Calculated properties

DFT (PBEsol) gives N3 Ti1 Y2 [Immm] a total spin moment of 0.00 μB/formula unit.
DFT (r2SCAN) gives L12 PtNi3 [Pm-3m] a magnetic moment of 2.82 μB per formula unit.
DFT (r2SCAN) predicts that In1 Pt1 Si2 [P2_1/m] has a magnetic moment of 0.00 μB/formula unit.
DFT (r2SCAN) gives Li2 Ni2 Si1 [R-3m] a net magnetic moment of 0.00 μB/formula unit.
DFT (r2SCAN) predicts that Ge1 Hf2 S4 Se1 [P2_1/m] has a total spin moment of 0.00 μB/formula unit.
DFT (r2SCAN) gives Ba1 Cu1 F11 V2 [I4/m] (remark: another spin order may be lower) a net moment of 3.02 μB per formula unit.
DFT (r2SCAN) gives Gd1 In2 O4 [P2_1/m] (remark: the magnetic order is undecided) a magnetic moment per formula unit of 0.00 μB.
r²SCAN+rVV10 gives F1 Mg1 Rb1 S1 [Cmcm] a total spin moment of 0.00 μB per formula unit.
DFT (r2SCAN) gives YInN2 [Pnma] a magnetic moment of 0.00 μB per formula unit.
r²SCAN+SOC predicts that Co1 Ni2 Pt1 W2 [P4mm] (remark: another spin order may be lower) has a magnetic moment per formula unit of 2.05 μB.
r²SCAN+U gives Ba4 Fe1 O12 Sb2 Sr1 [Aea2] a net magnetic moment per formula unit of 0.00 μB.
DFT (r2SCAN) predicts that K3VO4 [P213] has a net magnetic moment of 0.00 μB/formula unit.
rev-vdW-DF2 gives Br6 Mg2 V1 [C2/m] (remark: other calculations of this phase find no net moment) a net moment of 3.00 μB per formula unit.
DFT (r2SCAN) gives N3 Y2 Zr1 [P-3m1] a net magnetic moment of 0.00 μB per formula unit.
r²SCAN+rVV10 predicts that Ge3 Sb1 Te5 Tl1 [Cm] has a total magnetic moment per formula unit of 0.00 μB.
ωB97X predicts that Mn1 O8 Pt3 [R-3m] (remark: other calculations of this phase find no net moment) has a net moment per formula unit of 3.0 μB.
DFT (r2SCAN) gives alpha-VIr (remark: the magnetic order is undecided) a magnetic moment of 0.00 μB per formula unit.
r²SCAN+rVV10 predicts that S4 Sn1 V1 [P2/m] (remark: not the ground state) has a magnetic moment of 0.00 μB per formula unit.
PBEsol+SOC gives Fe1 Ni1 Pt6 [P4/mmm] a net magnetic moment of 4.64 μB per formula unit.
DFT (r2SCAN) gives Ba2 O5 Y2 [Pbam] a net magnetic moment of 0.00 μB/formula unit.
DFT (r2SCAN) predicts that NaTa(BO3)2 [P-31c] has a magnetic moment per formula unit of 0.00 μB.
r²SCAN+rVV10 predicts that Cs2 Se6 Th1 U1 [Fm-3m] has a net moment of 0.00 μB per formula unit.
DFT (r2SCAN) predicts that V1 Zn1 Zr1 [Imma] has a magnetic moment per formula unit of 0.00 μB.
DFT (r2SCAN) gives ScGe3N5 [Pbca] a net moment of 0.00 μB/formula unit.
DFT (r2SCAN) predicts that Hf3Ti3BTe2 [P-62m] (remark: the magnetic order is undecided) has a total magnetic moment of 0.83 μB per formula unit.
r²SCAN+rVV10 gives Bi1 H1 Ti1 [P4/nmm] a magnetic moment per formula unit of 0.1 μB.
DFT (LDA) gives As1 In1 Mn1 Se1 [R3m] (remark: not the ground state) a total magnetic moment per formula unit of 4.98 μB.
DFT (r2SCAN) gives HoRu2Ge2 [I4/mmm] (remark: other calculations of this phase find no net moment) a total spin moment per formula unit of 3.66 μB.
DFT (r2SCAN) gives Co14 Ir1 Rh1 [P4/mmm] a net magnetic moment of 28.54 μB/formula unit.
DFT (r2SCAN) predicts that vanadium(III) sulfide [C2/c] has a magnetic moment of 4.0 μB per formula unit.
HSEsol gives F6 Ge1 K1 Li1 [P31c] a magnetic moment of 0.00 μB/formula unit.
DFT (r2SCAN) predicts that O1 Pb3 Zr5 [P6_3/mcm] has a magnetic moment of 0.00 μB per formula unit.